At the band alignment (HSE06, as a correction to r2SCAN) level, the (1 0 0) face of calcium tin nitride CaSnN₂ (Pna2₁) (against: water) shows a HSE06 driving force for photocatalytic H₂ evolution at pH 7 of 1.60 eV, an E(O₂/H₂O) − E$_{V}$ (HSE06, pH 7) of -0.35 eV and a lesser of the available HER and OER overpotentials in neutral water at the HSE06 level of -0.35 eV.